| Crystal | Space group | Method | Remark | Result |
|---|---|---|---|---|
| Ti3Ta | Imm2 | GGA-PBEsol | - | cell volume 135.7 Å³; number of atoms in the cell 8 |
| Tl7InS4 | P3m1 | GGA-PBEsol | doubtful: it relaxed to a cell whose proportions differ from the given one's by over 8% | cell volume V (12 atoms) 341.4 Å³ |
| Hf2Os3Si | P6_3/mmc | r2SCAN meta-GGA | - | cell volume V 191.8 Å³; number of formula units Z 2; volume per atom 15.98 Å³ |
| rutile-type MoO2 | - | GGA-PBE | - | cell volume 67.01 Å³; number of formula units Z 2 |
| BrCaEuP | R3m | r²SCAN+rVV10 | - | unit cell volume (hexagonal axes, Z = 3) 331.4 Å³; volume per atom 27.62 Å³ |
| CuHfIr | Cmcm | r2SCAN meta-GGA | - | volume of the conventional unit cell (Z = 4) 192.7 Å³ |
| CrLi2O3 | Cc | GGA-PBE | - | unit-cell volume (Z = 4) 201.0 Å³ |
| NaInS2 | R-3m | r2SCAN meta-GGA | - | cell volume V (hexagonal axes) 251.8 Å³; number of atoms in the cell 12 |
| spinel MgS4Sc2 | - | GGA-PBE | - | volume of the conventional unit cell 1222 Å³; number of formula units Z 8 |
| AuBa2 | C2/m | r²SCAN+rVV10 | - | unit-cell volume 520.4 Å³; number of formula units Z 4; volume per atom 43.37 Å³ |
| Li4OsO5 | I4/m | r2SCAN meta-GGA | - | unit-cell volume 171.2 Å³; number of formula units Z 2; volume per atom 8.560 Å³ |
| hcp Fe | P6_3/mmc | EAM (force field) | - | unit cell volume (2 atoms) 23.42 Å³ |